DFT results

Calculations on C2N4O4S3 (C2/c) with rVV10 yield a volume of the conventional unit cell of 772.0 Å³, a number of atoms in the cell of 52 and a volume per atom of 14.85 Å³. Calculations on Sr2Zn6In (P-3m1) with DFT (PBEsol) yield a volume of the unit cell of 184.1 Å³ and a number of atoms in the cell of 9. With DFT-LDA, we obtain for Cs2PbSnI6 (Pmc21) a unit cell volume (20 atoms) of 814.7 Å³. Calculations on Ga2NAs (P-4m2) with DFT (PBE) yield a volume of the conventional unit cell (4 atoms) of 68.52 Å³. With PET-OMat-S (machine-learned potential), we obtain for Heusler VFe2Al a cell volume of 185.4 Å³, a number of formula units Z of 4 and a volume per atom of 11.59 Å³. Calculations on MgHgZn2S4 (I-4) with r2SCAN meta-GGA yield a unit cell volume of 348.3 Å³ and a number of formula units Z of 2. Calculations on Tb2BeGe2 (P4/mbm) with r2SCAN meta-GGA yield a unit cell volume of 202.5 Å³ and a number of formula units Z of 2. With r2SCAN meta-GGA, we obtain for chalcopyrite GaAlAs2 (I-42d) a unit cell volume of 365.0 Å³ and a number of formula units Z of 4.